{"compound": "tetragonal AgAu5Si", "space_group": "P4/mmm, tetragonal", "method": "DFT-r2SCAN", "width of the photon-energy range with indefinite permittivity [eV]": 0.00, "C*": 13, "CIELAB lightness": 88, "CIELAB a*": 1, "b* value": 13, "minimum principal-axis plasma energy ħω_p,min [eV]": 7.21}
{"compound": "tetragonal BiSc4Te3", "space_group": "I4/mmm, tetragonal", "method": "DFT-r2SCAN", "width of the photon-energy range with indefinite permittivity [eV]": 0.00, "C*": 7, "CIELAB lightness": 60, "CIELAB a*": -1, "b* value": -7, "minimum principal-axis plasma energy ħω_p,min [eV]": 3.40}
{"compound": "monoclinic Li2Bi2O5", "space_group": "C2/m, monoclinic", "method": "DFT-r2SCAN", "width of the photon-energy range with indefinite permittivity [eV]": 0.78, "C*": 23, "CIELAB lightness": 59, "CIELAB a*": 16, "b* value": 16, "solar absorption efficiency of a flat surface [%]": 71}
{"compound": "orthorhombic ThRe2Al10", "space_group": "Cmcm, orthorhombic", "method": "DFT-r2SCAN", "width of the photon-energy range with indefinite permittivity [eV]": 0.00, "C*": 1, "CIELAB lightness": 81, "CIELAB a*": -1, "b* value": 1, "minimum principal-axis plasma energy ħω_p,min [eV]": 2.12}